{"formula": "Fe3Co7", "sg": "C2/m", "xc": "DFT (r2SCAN)", "mean Bader basin volume V_Bader of Fe [Å³]": 10.8, "mean Bader basin volume V_Bader of Co [Å³]": 11.4}
{"formula": "monoclinic Cu2BiYTe4", "sg": "P2/m", "xc": "WC", "median ħω of optical transitions [eV]": 2.716}
{"formula": "orthorhombic Ti3La2BaO10", "sg": "Cmcm", "xc": "r²SCAN shifted to the HSE06 gap", "n(0)": 2.16, "ε_inf": 4.65, "n(589 nm)": 2.22, "Δn(λ → ∞)": 0.028, "double refraction for 589 nm light": 0.025, "Abbe number (ν_d)": 26}
{"formula": "trigonal LiRbGeF6", "sg": "P312", "xc": "hybrid DFT (HSE06)", "theoretical E_gap [eV]": 8.7}
{"formula": "monoclinic Sn4As3Se", "sg": "C2/m", "xc": "r²SCAN+rVV10", "real dielectric function ε_1(633 nm)": 3.4, "imaginary part of the dielectric function at 633 nm": 45}
{"formula": "orthorhombic C3H5N3O5Sr", "sg": "Ima2", "xc": "DFT (r2SCAN)", "r2SCAN band gap without spin-orbit coupling [eV]": 4.97}
{"formula": "orthorhombic InRbTe", "sg": "Pnma", "xc": "DFT (r2SCAN)", "magnetic moment per atom [μ_B/atom]": 0.0}
{"formula": "tetragonal AlHg2AgSe4", "sg": "I-42m", "xc": "r²SCAN+rVV10", "rigidity modulus [GPa]": 14.2, "elastic modulus (E) [GPa]": 39.2, "Poisson coefficient": 0.38, "ρ [g/cm^3]": 6.66, "incompressibility K [GPa]": 56.4, "universal anisotropic index": 1.1}
{"formula": "rhombohedral Ru4Sc3Th", "sg": "R-3m", "xc": "DFT (r2SCAN)", "D(E_F) with spin-orbit interaction [per eV per atom]": 0.44}
{"formula": "trigonal NiCoFe4", "sg": "P3m1", "xc": "DFT (r2SCAN)", "V/N [Å³/atom]": 12}
{"formula": "Pnma PtGe(001) on R-3m CuAlO2(01-12)", "xc": "r²SCAN+rVV10", "shortest distance across the interface [angstrom]": 2.51, "interfacial dipole energy [eV]": 0.52}
{"formula": "orthorhombic Al6RhNi3", "sg": "Amm2", "xc": "MACE-MPA-0 (machine-learned potential)", "bulk elastic modulus [GPa]": 156}